{"formula": "Ti3Ir3Al2", "sg": "R3m", "xc": "PBEsol", "net moment per formula unit [μB]": 0.00}
{"formula": "Zr3C2Sb", "sg": "P6_3/mmc", "xc": "r²SCAN", "net moment [μB/formula unit]": 0.00}
{"formula": "Ta3FeO6F6", "sg": "P-1", "xc": "r2SCAN+U+rVV10", "magnetic moment [μB per formula unit]": 0.00}
{"formula": "C26H22MnN12", "sg": "P-1", "xc": "r2SCAN+rVV10", "total magnetic moment per formula unit [Bohr magnetons]": 5.00}
{"formula": "NpLiSeS", "sg": "R3m", "xc": "r²SCAN", "net moment per formula unit [μB]": 4.0}
{"formula": "RhCo4", "sg": "Immm", "xc": "PBEsol", "remark": "another spin order may be lower", "magnetic moment [μB per formula unit]": 7.24}
{"formula": "V2RuO7", "sg": "C2/m", "xc": "r2SCAN+rVV10", "magnetic moment [μB per formula unit]": 0.00}
{"formula": "Tl2MoNaF6", "sg": "Fm-3m", "xc": "EV93", "net magnetic moment [μB/formula unit]": 3.00}
{"formula": "TiCl3", "sg": "C2/c", "xc": "r2SCAN+U+rVV10", "remark": "the magnetic order is undecided", "total magnetic moment [μB per formula unit]": 0.00}
{"formula": "La2O2Te", "sg": "P-3m1", "xc": "r2SCAN+rVV10", "magnetic moment [μB per formula unit]": 0.00}
{"formula": "α-Hg3S2Cl2", "xc": "HSE06+D3", "magnetic moment per formula unit [μB]": 0.00}
{"formula": "Ni5Cr", "sg": "Cmmm", "xc": "r2SCAN+rVV10", "total magnetic moment [μB/formula unit]": 4.96}